DFT results

MgMo2Si2 (P4/mbm)
functional: DFT-r2SCAN
ΔH_f: -0.35 eV per atom